Computed values

Crystal, Space group, Method, Result
alpha-MnMoO4, C2/m, r2SCAN+U+rVV10, conventional cell volume 681.1 Å³; number of atoms in the cell 48
AgAlSeTe, Cc, r2SCAN, volume of the unit cell (16 atoms) 441.0 Å³; volume per atom 27.56 Å³
B2Fe5Y, Immm, r2SCAN, cell volume (16 atoms) 188.3 Å³
Al2GeN4Zn, I-42m, HSEsol, unit cell volume 170.6 Å³; number of formula units Z 2
LaCu2Si2, I4/mmm, PBE, unit-cell volume (10 atoms) 172.5 Å³
Hg4SeTe3, P-43m, r2SCAN, cell volume 272.6 Å³; number of formula units Z 1
InLaOSe2, Aem2, PBEsol, unit cell volume (Z = 4) 448.4 Å³
Rb2FeO4, Pnma, r2SCAN+U, cell volume 510.4 Å³; number of formula units Z 4
Al2Co, Fm-3m, r2SCAN+rVV10, unit cell volume (Z = 4) 176.0 Å³
NbS2, R3m, rev-vdW-DF2, volume of the unit cell (hexagonal axes) 340.0 Å³; number of atoms in the cell 18
TaSiC2, R3m, PBE, "unit cell volume (hexagonal axes, 12 atoms) 148.9 Å³"
Li2MgSe4Zr, P2/m, HSE06, unit cell volume (8 atoms) 163.4 Å³